First-principles data

Compound, Symmetry, Method, Phonon energy below which half of the resistivity at 77 K lies [meV]
TaW, P2_1/m, r²SCAN, 18